GaZrSc (Fmmm, no. 69) was studied in r2SCAN meta-GGA, where its magnetic moment equals 0.00 μB per formula unit.

Ag9Mg5 (P4/mmm, no. 123) was studied in r2SCAN meta-GGA, where its total magnetic moment equals 0.00 μB per formula unit.

Within r2SCAN meta-GGA, TiZnTeO6 (P321, no. 150) is found to have a magnetic moment per formula unit of 0.00 μB.

Pd6ErNaO8 (Pm-3, no. 200) was studied in r2SCAN meta-GGA (remark: 4f moments left out), where its total magnetic moment equals 0.00 μB per formula unit.

CoMnSi (Cm, no. 8) was studied in r2SCAN meta-GGA (remark: not the ground state; doubtful), where its total magnetic moment equals 1.00 μB per formula unit.

Within DFT (PBEsol), Re2WTi (Fm-3m, no. 225) is found to have a net magnetic moment of 0.00 μB per formula unit.

NiNbSi2 (P4/nmm, no. 129) was studied in DFT (PBEsol), where its total magnetic moment equals 0.19 μB/formula unit.

perovskite samarium chromite was studied in optB86b-vdW (remark: in its own antiferromagnetic order; 4f moments left out), where its net moment per formula unit equals 0.00 μB.